Computed values

Q: What does r2SCAN give for MnAu4Ag(101) (P4/mmm, No. 123) (thickness t = 6.3 Å) (remark: not the ground state)?
A: The DOS within ~0.2 eV of E_F is 0.331 states/eV per atom, the spin polarization around the Fermi energy is -7.90 % and the largest on-site spin moment is 4.375 μ_B.

Q: What does SCAN+rVV10 give for ZrCu5 (F-43m)?
A: The DOS within ~0.2 eV of E_F is 0.525 states/eV per atom.

Q: What does OFR2 give for AsTe2 (P-3m1) (remark: doubtful: the k-mesh, or the interpolation on it, may be too coarse)?
A: The DOS within ~0.2 eV of E_F is 0.686 states/eV per atom and the average Fermi velocity is 9.040 10⁵ m/s.

Task: estimate the r²SCAN+D3(BJ) result for Ca3YPt4 (I4/mmm, No. 139) (uniaxial strain ε = +1.5% along [001]).
Answer: DOS within ~0.2 eV of E_F 0.301 states/eV per atom, E(ε) − E(0) 1.391 meV atom⁻¹ and tension-positive uniaxial stress 1.420 GPa